DFT results

| crystal | symmetry | case | functional | remark | defect formation energy at the valence band maximum (q = +2) [eV] | defect formation energy at the valence band maximum (q = +1) [eV] | defect formation energy at the valence band maximum (q = 0) [eV] | defect formation energy at the valence band maximum (q = -1) [eV] | defect formation energy at the valence band maximum (q = -2) [eV] |
|---|---|---|---|---|---|---|---|---|---|
| Ba3Sc(CO3)F7 | Cmcm, No. 63 | O vacancy defect, 8g site at (0.1, 0.59, 0.25), under growth conditions most favorable to the defect | r2SCAN with HSE06 band edges | further charges may be stable | -3.38 | -0.84 | 2.17 | 8.37 | 15.23 |